Computed values

| crystal | space group | lab value | functional | result |
|---|---|---|---|---|
| hexagonal Mn5Ge3 | #193 | - | r2SCAN | vibrational entropy (50 K) 17.6 J/(mol K); vibrational entropy (100 K) 72.0 J/(mol K); vibrational entropy (200 K) 173.6 J/(mol K); vibrational entropy (298 K) 244.8 J/(mol K); vibrational entropy (600 K) 379.2 J/(mol K); vibrational entropy (1000 K) 480.0 J/(mol K) |
| trigonal Co2Cu | #164 | - | r2SCAN | energy above hull 90 meV/atom; cohesive energy 4.36 eV/atom; states at Fermi level 0.51 per eV per atom; unenhanced Sommerfeld coefficient 3.63 mJ/(mol K²); density 9.14 g/cm³ |
| RuCuTi2 | Fm-3m | - | PET-OMAD-S (machine-learned potential) | lowest optical phonon at the zone centre (negative if imaginary) 109.6 cm⁻¹; mean linear thermal expansion coefficient at 300 K 12.21 10⁻⁶/K; mean Grüneisen parameter at 300 K 2.179; heat capacity at constant pressure at 300 K 96.20 J/(mol K); entropy at 298.15 K 137.40 J/(mol K) |
| orthorhombic Y2CuSn | #38 | - | r2SCAN | energy above hull 104 meV/atom; cohesive energy 4.40 eV/atom; states at Fermi level 0.52 per eV per atom; unenhanced Sommerfeld coefficient 4.88 mJ/(mol K²); density 5.96 g/cm³; formation energy with spin-orbit coupling -0.548 eV/atom |
| 3R-niobium(IV) selenide (NbSe2) | - | NbSe2 (P63/mmc): Sommerfeld coefficient 20.49 mJ/(mol K²) | PBEsol+DMFT | electronic heat capacity coefficient γ 7.938 mJ/(mol K²) |
| Y4CoAu | P-1 | - | r2SCAN | energy above hull 68 meV/atom; cohesive energy 4.43 eV/atom; states at Fermi level 0.72 per eV per atom; unenhanced Sommerfeld coefficient 10.26 mJ/(mol K²); density 6.51 g/cm³; formation energy with spin-orbit coupling -0.341 eV/atom |
| rhombohedral K2Pd3Ag | #166 | - | r2SCAN | energy above hull 0.0 meV/atom; cohesive energy 2.90 eV/atom; states at Fermi level 0.31 per eV per atom; unenhanced Sommerfeld coefficient 4.32 mJ/(mol K²); density 6.74 g/cm³ |
| tetragonal ZnCoGeO4 | #91 | - | r2SCAN+U | isochoric heat capacity (50 K) 14.0 J/(mol K); isochoric heat capacity (100 K) 46.9 J/(mol K); isochoric heat capacity (200 K) 100.8 J/(mol K); isochoric heat capacity (298 K) 130.9 J/(mol K); isochoric heat capacity (600 K) 161.0 J/(mol K); isochoric heat capacity (1000 K) 169.4 J/(mol K) |